{"formula": "Ga₂MoNbHf", "sg": "Cmmm", "xc": "r2SCAN", "formation energy per atom [eV atom⁻¹]": -0.40}
{"formula": "Ni8PtB2", "sg": "C2/m", "xc": "r2SCAN", "d_NN(Ni–B) [Å]": 2.03, "d_NN(Ni–Pt) [Å]": 2.44}
{"formula": "PSF₃", "sg": "Pmn2₁", "xc": "rev-vdW-DF2", "formation energy per atom [eV atom⁻¹]": -1.94}
{"formula": "InPt₃", "sg": "I4/mmm", "xc": "r2SCAN", "mean imaginary part of the interband dielectric function from 800 to 2500 nm": 51}
{"formula": "half-Heusler SnPdZr", "case": "holes", "xc": "HSE06+SOC", "Seebeck coefficient S at T = 600 K and doping concentration 1e+18 cm⁻³ [μV/K]": 484, "Seebeck coefficient S at T = 600 K and doping concentration 1e+19 cm⁻³ [μV/K]": 455, "Seebeck coefficient S at T = 600 K and doping concentration 1e+20 cm⁻³ [μV/K]": 265, "Seebeck coefficient S at T = 600 K and doping concentration 1e+21 cm⁻³ [μV/K]": 104}
{"formula": "triclinic Mg₂B₂O₅", "case": "absolute temperature 600 K", "xc": "r2SCAN", "κ_L [W/mK]": 5.5, "lattice thermal conductivity κ_l in the absence of isotopic disorder [W/mK]": 5.7, "lattice thermal conductivity of a polycrystal with 100 nm grains [W/mK]": 4.6, "thermal diffusivity of the lattice [mm²/s]": 1.5, "C_V/V [MJ/(m³ K)]": 3.64, "heat-capacity-weighted anharmonic phonon linewidth as a percentage of frequency": 3.0}
{"formula": "Sr3SbBO3", "sg": "P63/mmc", "case": "C on Sb's site, in the growth that favours it most", "xc": "r²SCAN with HSE06 band edges", "formation energy with the Fermi level at midgap [eV]": 4.19}
{"formula": "Cr₃Y₂O₁₂", "sg": "Fddd", "xc": "r2SCAN", "Froehlich coupling parameter of the electron polaron": 3.09, "E_b (electron polaron) [meV]": 177, "e⁻ polaron eff. mass [mₑ]": 2.5, "⟨ħω_LO⟩ [meV]": 55}